Simulation summary

Crystal  Space group  Method  Result
RuZrSi  P-62m  MS-B86bl  volume of the unit cell 142.7 Å³; number of atoms in the cell 9
LaBiO3  R3c  PET-OMat-S (machine-learned potential)  volume of the unit cell (hexagonal axes, Z = 6) 525.3 Å³; volume per atom 17.51 Å³
Zr2Nb3N5  R-3m  PET-OMat-S (machine-learned potential)  volume of the unit cell (hexagonal axes) 343.5 Å³; number of formula units Z 3; volume per atom 11.45 Å³
AlCo2Si2  P-3m1  DFT-r2SCAN  volume of the unit cell 60.15 Å³; number of formula units Z 1
SnGa  I-4m2  DFT-PBE  volume of the unit cell 95.89 Å³; number of atoms in the cell 4
Nd3S4  I-42d  r2SCAN+rVV10  volume of the unit cell (Z = 4) 631.7 Å³
Ta3C2P  P63/mmc  HSE12s  volume of the unit cell (Z = 2) 148.7 Å³
MgCaSrPAs  Cmc21  r2SCAN+D3(BJ)  volume of the unit cell (Z = 4) 507.9 Å³
AlNiLa  Pnma  DFT-PBE  volume of the unit cell (Z = 8) 480.2 Å³
HgZnRh4Nb2  Cmmm  DFT-HSE06  volume of the unit cell 242.0 Å³; number of formula units Z 2
Co3NiB4  Cm  SevenNet-l3i5 (machine-learned potential)  volume of the unit cell (Z = 2) 125.4 Å³
SrO  P4/nmm  r2SCANh  volume of the unit cell 66.28 Å³; number of formula units Z 2; volume per atom 16.57 Å³
TcAc2CaO6  P21/c  DFT-r2SCAN  volume of the unit cell 290.2 Å³; number of formula units Z 2
NiRh3Ca2  R-3m  PET-OMat-S (machine-learned potential)  volume of the unit cell (hexagonal axes, 18 atoms) 311.8 Å³
Na2LiGa3Te6  Fdd2  r2SCAN+rVV10  volume of the unit cell (Z = 8) 3080 Å³
VWN2  P-3m1  PET-MAD-S 1.6 (machine-learned potential)  volume of the unit cell (4 atoms) 37.56 Å³
TiAlSi  Fdd2  DFT-r2SCAN  volume of the unit cell (Z = 8) 364.9 Å³
ZnAg2BaGe  Imm2  HSEsol  volume of the unit cell (Z = 2) 226.3 Å³
W2NbS6  Cm  GFN1-xTB (tight binding)  volume of the unit cell (18 atoms) 298.5 Å³
PtTe  R-3m  DFT-r2SCAN  volume of the unit cell (hexagonal axes, Z = 6) 283.8 Å³
Ru3Mo2  P-3m1  MACE-MPA-0 (machine-learned potential)  volume of the unit cell 147.1 Å³; number of atoms in the cell 10
scheelite NbLuO4  -  WC  volume of the unit cell (Z = 4) 281.6 Å³
Ga3NiSr  I4mm  SCAN  volume of the unit cell 189.6 Å³; number of formula units Z 2
PdPtTa2  Cmmm  DFT-r2SCAN  volume of the unit cell (Z = 2) 128.7 Å³
ZnCd4Te5  R3m  PET-MAD-S 1.6 (machine-learned potential)  volume of the unit cell (hexagonal axes) 1015 Å³; number of atoms in the cell 30
GaInP2  P3m1  DFT-PBEsol  volume of the unit cell 90.60 Å³; number of atoms in the cell 4; volume per atom 22.65 Å³
Mn2KO3  R-3m  PBE+U  volume of the unit cell (hexagonal axes) 622.8 Å³; number of formula units Z 6
Sn2SeTe  P4/mmm  DFT (LDA)  volume of the unit cell (4 atoms) 111.1 Å³
TaCrSr3O7  I4mm  PBE+U  volume of the unit cell 333.8 Å³; number of formula units Z 2
AlGeTe3  P-31m  r2SCAN+rVV10  volume of the unit cell (Z = 2) 298.6 Å³
Ga2BaAs2  R-3m  DFT-r2SCAN  volume of the unit cell (hexagonal axes) 390.7 Å³; number of formula units Z 3
GaAl4Sb5  Cm  DFT-PBEsol  volume of the unit cell 581.1 Å³; number of formula units Z 2; volume per atom 29.06 Å³